DFT results

Formula & Symmetry & Theory & Result \\
\hline
K$_2$ScCrF$_6$ & Fm$\bar{3}$m, No. 225 & r²SCAN+U & volume of the conventional unit cell (Z = 4) 636.8 Å³ \\
Ba$_2$Ir$_2$In & Immm, No. 71 & r2SCAN meta-GGA & unit cell volume (Z = 2) 270.2 Å³ \\
cadmium(II) selenide & R3m, No. 160 & bond-order (force field) & unit cell volume (hexagonal axes) 497.0 Å³; number of atoms in the cell 18 \\
Cd3HgS4 & Amm2 & DFT-LDA & unit cell volume 379.2 Å³; number of atoms in the cell 16; volume per atom 23.70 Å³ \\
Rb$_2$SrGeBr$_6$ & P2$_1$/c, No. 14 & r²SCAN+rVV10 & unit cell volume 695.4 Å³; number of atoms in the cell 20; volume per atom 34.77 Å³ \\
Pb$_2$Sn$_2$Se$_2$STe & Cm, No. 8 & HSE06 hybrid DFT & conventional cell volume 466.7 Å³; number of atoms in the cell 16 \\
GaAl$_4$N$_5$ & I4/m, No. 87 & DFT (PBEsol) & cell volume (20 atoms) 170.2 Å³ \\
BeZn4Se5 & I-4m2 & PET-OMat-S (machine-learned potential) & cell volume (Z = 2) 446.0 Å³; volume per atom 22.30 Å³ \\
Au3VS2Te2 & Cmm2 & PET-MAD-S 1.6 (machine-learned potential) & conventional cell volume (Z = 2) 430.0 Å³ \\
molybdenum(IV) fluoride & Fdd2, No. 43 & r²SCAN+U+rVV10 & unit cell volume (Z = 8) 535.2 Å³ \\
Ca$_3$PN$_3$ & P4/mmm, No. 123 & MS0 & unit cell volume (7 atoms) 108.8 Å³ \\
zinc-blende InSb & F-43m & r2SCAN meta-GGA & cell volume 281.8 Å³; number of formula units Z 4 \\